Q: What does GGA-PBEsol give for orthorhombic PbGe2SSe2 (No. 44) (at 2 GPa)?
A: The theoretical E_gap is 0.00 eV.

Q: What does r²SCAN give for tetragonal Pd-Pt-Bi compound Pd15PtBi4 (No. 123)?
A: The theoretical E_gap is 0.00 eV.

Q: What does HSE give for tetragonal AgCuAl2S4 (silver copper aluminum sulfide) (No. 121)?
A: The theoretical E_gap is 2.60 eV.

Task: estimate the r²SCAN result for Ag3Al (R3).
Answer: theoretical E_gap 0.00 eV

Q: What does HSE give for hexagonal La-Ir-Pd compound LaIr3Pd2 (No. 191)?
A: The theoretical E_gap is 0.00 eV.

Task: estimate the r²SCAN+rVV10 result for monoclinic Sb2SiS5 (No. 4).
Answer: theoretical E_gap 2.21 eV

Task: estimate the HSEsol result for trigonal Hg3Zn3Se5Te (No. 156).
Answer: theoretical E_gap 0.45 eV

Q: What does r²SCAN give for NbVMn2 (Fm-3m)?
A: The theoretical E_gap is 0.00 eV.

Task: estimate the GGA-PBEsol result for BaCaNi2H6 (Fm-3m).
Answer: theoretical E_gap 0.00 eV

Q: What does HSE give for In4BiSb2Se (I-42m) (+2% biaxial strain in the (100) plane)?
A: The theoretical E_gap is 0.00 eV.

Q: What does r²SCAN give for rhombohedral La2MgZrO6 (lanthanum magnesium zirconium oxide) (No. 148)?
A: The theoretical E_gap is 4.76 eV.

Task: estimate the HSE06+D3(BJ) result for monoclinic ordered Cu2Hf0.5Zr0.5Se3 (No. 6).
Answer: theoretical E_gap 1.08 eV

Task: estimate the r²SCAN+SOC result for the tetragonal Pt-Au compound PtAu3 (100) surface (No. 139) (10.3 Å film).
Answer: theoretical E_gap 0.00 eV

Task: estimate the r²SCAN+U result for monoclinic Y2Ni2O5 (yttrium nickel oxide) (No. 4).
Answer: theoretical E_gap 1.71 eV

Task: estimate the HSE result for Nb3Mo2Cu (P4/mmm).
Answer: theoretical E_gap 0.00 eV

Task: estimate the HSE result for tetragonal WMo2O6 (tungsten molybdenum oxide) (No. 136).
Answer: theoretical E_gap 0.00 eV